Simulation summary

Crystal  Symmetry  Functional  Result
Mg₈Ag₆AlIn  No. 139  HSE06  unit cell volume 612.8 Å³; number of formula units Z 2
HfMnRhCo  No. 216  OFR2  unit cell volume 230.9 Å³; number of formula units Z 4; volume per atom 14.43 Å³
MgCuCl3  R-3  PET-OMAD-S (machine-learned potential)  unit cell volume (hexagonal axes, Z = 6) 635.0 Å³
GeTaN₃  No. 169  r2SCAN  unit cell volume (Z = 6) 443.7 Å³; volume per atom 14.79 Å³
ordered Rb₂AgP₀.₅As₀.₅  No. 38  HSE06  unit cell volume (16 atoms) 526.0 Å³
InGaN₂  No. 156  RPBE  unit cell volume 57.01 Å³; number of formula units Z 1
TaNbBi2  Pmm2  r2SCAN  unit cell volume (8 atoms) 183.4 Å³; volume per atom 22.93 Å³
Sr2ZrTiO6  Fm-3m  MACE-MPA-0 (machine-learned potential)  unit cell volume 538.5 Å³; number of atoms in the cell 40; volume per atom 13.46 Å³
Ca₂Cu₄Te₃Se  No. 8  PBEsol  unit cell volume 437.9 Å³; number of formula units Z 2
Ga3SiCN3  Pm  r2SCAN+D3(BJ)-ATM  unit cell volume (8 atoms) 87.67 Å³
N-phase NaNbO₃  -  PBE  unit cell volume (hexagonal axes, Z = 6) 376.4 Å³
Ne  No. 225  r2SCAN+rVV10  unit cell volume (4 atoms) 65.20 Å³; volume per atom 16.30 Å³
ZrSn2O6  Pbcn  r2SCAN+rVV10  unit cell volume (36 atoms) 437.4 Å³
monoclinic HfO2  P21/c  PBE  unit cell volume (12 atoms) 142.0 Å³
PdB  No. 225  r2SCAN  unit cell volume 89.60 Å³; number of atoms in the cell 8
Ti3NbC4  R-3m  r2SCAN+rVV10  unit cell volume (hexagonal axes) 249.1 Å³; number of atoms in the cell 24